compound, space group, method, remark, result
Sr₂BiS₄, "Pbam, No. 55", r2SCAN+rVV10, -, Bader partial charge averaged over Sr sites 1.53 e; Bader partial charge averaged over Bi sites 1.43 e; Bader partial charge averaged over S sites -1.12 e
"In–Ge–Sb–Se glass (19 at.% In, 13 at.% Ge, 19 at.% Sb and 49 at.% Se)", -, r2SCAN with HSE06's shift, a learned potential made the glass, refractive index n at λ = 1550 nm 3.921